DFT results

r2SCAN run on Ti3Fe2Pd2As4 (space group Pm) finished: convex hull distance ΔE_hull = 26 meV per atom, cohesive energy of the solid = 4.57 eV atom⁻¹, density of states at the Fermi level = 0.23 per eV per atom, band-structure Sommerfeld coefficient γ_band = 5.9 mJ/(mol K²), ρ_calc = 7.24 g/cm³
r2SCAN run on La2Zn3GaAl4 (space group P-4m2) finished: convex hull distance ΔE_hull = 12 meV per atom, cohesive energy of the solid = 3.45 eV atom⁻¹, density of states at the Fermi level = 0.25 per eV per atom, band-structure Sommerfeld coefficient γ_band = 5.8 mJ/(mol K²), ρ_calc = 5.42 g/cm³
r2SCAN run on Ca2NiCu2 (space group Immm) finished: convex hull distance ΔE_hull = 28 meV per atom, cohesive energy of the solid = 3.41 eV atom⁻¹, density of states at the Fermi level = 0.51 per eV per atom, band-structure Sommerfeld coefficient γ_band = 6.00 mJ/(mol K²), ρ_calc = 4.62 g/cm³
r2SCAN run on SrMg11Zn (space group C2/m) finished: convex hull distance ΔE_hull = 12 meV per atom, cohesive energy of the solid = 1.75 eV atom⁻¹, density of states at the Fermi level = 0.36 per eV per atom, band-structure Sommerfeld coefficient γ_band = 11.2 mJ/(mol K²), ρ_calc = 2.26 g/cm³
r2SCAN+rVV10 run on La6AsP2Se3 (space group C2/m) finished: convex hull distance ΔE_hull = 0.0 meV per atom, cohesive energy of the solid = 5.76 eV atom⁻¹, density of states at the Fermi level = 0.39 per eV per atom, band-structure Sommerfeld coefficient γ_band = 11.2 mJ/(mol K²), ρ_calc = 5.93 g/cm³
r2SCAN run on Ti2GaSb3 (space group P-4m2) finished: convex hull distance ΔE_hull = 40 meV per atom, cohesive energy of the solid = 3.72 eV atom⁻¹, density of states at the Fermi level = 0.42 per eV per atom, band-structure Sommerfeld coefficient γ_band = 5.88 mJ/(mol K²), ρ_calc = 7.24 g/cm³, E_form (SOC) = -0.415 eV atom⁻¹
r2SCAN run on Cr2Ni3Pt4 (space group C2/m) finished: convex hull distance ΔE_hull = 53 meV per atom, cohesive energy of the solid = 5.08 eV atom⁻¹, density of states at the Fermi level = 0.91 per eV per atom, band-structure Sommerfeld coefficient γ_band = 19.26 mJ/(mol K²), ρ_calc = 14.7 g/cm³, E_form (SOC) = -0.225 eV atom⁻¹
r2SCAN run on Y2Ni4IrAs3 (space group P-4m2) finished: convex hull distance ΔE_hull = 113 meV per atom, cohesive energy of the solid = 4.97 eV atom⁻¹, density of states at the Fermi level = 0.77 per eV per atom, band-structure Sommerfeld coefficient γ_band = 18.2 mJ/(mol K²), ρ_calc = 8.79 g/cm³, E_form (SOC) = -0.715 eV atom⁻¹
r2SCAN run on PtCd (space group P4/mmm) finished: convex hull distance ΔE_hull = 0.0 meV per atom, cohesive energy of the solid = 3.78 eV atom⁻¹, density of states at the Fermi level = 0.26 per eV per atom, band-structure Sommerfeld coefficient γ_band = 1.20 mJ/(mol K²), ρ_calc = 15 g/cm³, E_form (SOC) = -0.364 eV atom⁻¹
r2SCAN run on Ti8RhPd3 (space group P4/mmm) finished: convex hull distance ΔE_hull = 4 meV per atom, cohesive energy of the solid = 5.10 eV atom⁻¹, density of states at the Fermi level = 0.61 per eV per atom, band-structure Sommerfeld coefficient γ_band = 17.2 mJ/(mol K²), ρ_calc = 7.07 g/cm³
r2SCAN run on Ti4ZnBi (space group Cmmm) finished: convex hull distance ΔE_hull = 75 meV per atom, cohesive energy of the solid = 3.89 eV atom⁻¹, density of states at the Fermi level = 0.50 per eV per atom, band-structure Sommerfeld coefficient γ_band = 7.08 mJ/(mol K²), ρ_calc = 7.21 g/cm³, E_form (SOC) = -0.119 eV atom⁻¹
r2SCAN run on YZrCu (space group Cmcm) finished: convex hull distance ΔE_hull = 52 meV per atom, cohesive energy of the solid = 4.68 eV atom⁻¹, density of states at the Fermi level = 0.68 per eV per atom, band-structure Sommerfeld coefficient γ_band = 4.80 mJ/(mol K²), ρ_calc = 6.19 g/cm³